Computed values

| Formula | Space group | Functional | Remark | Result |
|---|---|---|---|---|
| monoclinic Au₂AgPtSr₈ | P2/m | r²SCAN | - | unit cell volume (12 atoms) 495.0 Å³ |
| tetragonal CoHfBC | P4/nmm | r²SCAN | - | unit cell volume (Z = 2) 82.48 Å³ |
| B2 WTa | - | GGA-PBE | - | unit cell volume 34.06 Å³; number of atoms in the cell 2 |
| NiAl3 | Pmmm | EAM (force field) | - | unit cell volume (4 atoms) 55.48 Å³ |
| K2AgAs | Cmcm | GGA-PBE | - | unit cell volume 494.6 Å³; number of formula units Z 4 |
| rhombohedral Zn₂VHf | R3̄m | r²SCAN | - | unit cell volume (hexagonal axes) 1874 Å³; number of formula units Z 30 |
| PbPtS3 | Pnma | r²SCAN+rVV10 | - | unit cell volume (Z = 4) 414.0 Å³ |
| orthorhombic TiPbO₃ | Amm2 | SevenNet-l3i5 (machine-learned potential) | - | unit cell volume (10 atoms) 131.1 Å³ |
| tetragonal GaPt₂Hf₂Sb | I4̄2d | GGA-PBEsol | - | unit cell volume (Z = 4) 482.1 Å³; volume per atom 20.09 Å³ |
| MgTe | R3m | LDA | - | unit cell volume (hexagonal axes, 18 atoms) 582.0 Å³; volume per atom 32.33 Å³ |
| IrPdNi6Si8 | Pm | GFN1-xTB (tight binding) | doubtful: it relaxed to a cell whose proportions differ from the given one's by over 8% | unit cell volume (Z = 1) 229.3 Å³ |
| rhombohedral Sb₂As₂Se₃ | R3̄m | optB86b-vdW | - | unit cell volume (hexagonal axes) 530.2 Å³; number of formula units Z 3 |